Simulation summary

Crystal & Symmetry & Method & Result \\
\hline
O₈Sn₃Zr & Immm & PBEsol & volume of the unit cell (24 atoms) 297.3 Å³; volume per atom 12.39 Å³ \\
H₂KS₃ & P-1 & r²SCAN+rVV10 & unit cell volume (Z = 4) 493.9 Å³; volume per atom 20.58 Å³ \\
PtNiGe2 & P21/m & SevenNet-0 (machine-learned potential) & cell volume V (8 atoms) 121.4 Å³ \\
BaBiMg₂Sb & Cm & r2SCAN & volume of the conventional unit cell (Z = 2) 333.4 Å³ \\
AlMoNbTi & P4mm & PBEsol & volume of the unit cell 64.21 Å³; number of atoms in the cell 4; volume per atom 16.05 Å³ \\
TiCoBi & F-43m & PBEsol & volume of the unit cell 210.5 Å³; number of formula units Z 4; volume per atom 17.54 Å³ \\
KSbBr4 & C2/m & rev-vdW-DF2 & unit-cell volume (12 atoms) 417.4 Å³ \\
Al₂AsGa₂P₃ & Amm2 & PBE & conventional cell volume 348.0 Å³; number of atoms in the cell 16 \\
LiRbSe₂ & P6₃/mmc & PET-OMat-S (machine-learned potential) & volume of the unit cell 239.4 Å³; number of formula units Z 2 \\
CrF₁₂Na₄Pt & R-3m & PET-OMat-S (machine-learned potential) & cell volume (hexagonal axes) 753.8 Å³; number of formula units Z 3 \\
LaNi₃ & R-3m & r²SCAN+rVV10 & volume of the conventional unit cell (hexagonal axes, 36 atoms) 533.2 Å³ \\
AlMgNi₂ & P6₃/mmc & mBEEF & unit cell volume (Z = 2) 109.4 Å³ \\
1T-ZrTe2 & P-3m1 & HSE06+D3(BJ) & unit cell volume (3 atoms) 83.19 Å³; volume per atom 27.73 Å³ \\
F₃H₂LiMg₂O₂ & P3m1 & r²SCAN+rVV10 & conventional cell volume 99.40 Å³; number of atoms in the cell 10 \\
AsB₅P₂Sb₂ & C2 & PBEsol & unit cell volume (20 atoms) 283.4 Å³ \\
Co₂Fe₇Lu₃ & R-3m & r2SCAN & volume of the unit cell (hexagonal axes, Z = 3) 535.0 Å³ \\